Calculated properties

Crystal  Symmetry  Theory  Volume [Å³/atom]
HfMnGe  I4/mmm  DFT-r2SCAN  16.8